Simulation summary

| crystal | symmetry | method | remark | lattice thermal conductivity in r2SCAN+U with dispersion forces at 300 K in the worst direction [W/(m K)] | ratio of the lattice thermal conductivity in r2SCAN+U with dispersion forces at 300 K in the best direction to that in the worst | mean lattice thermal conductivity in r2SCAN+U with dispersion forces at 300 K [W/(m K)] |
|---|---|---|---|---|---|---|
| ZrVCl6 | P-31c | Boltzmann equation in r2SCAN+U+rVV10 | without scattering by spins | 0.69 | 4.22 | 2.16 |